Calculated properties

r²SCAN predicts that Cd2Zn3O5 (space group Cmc21) has a net magnetization of 0.00 μB/atom.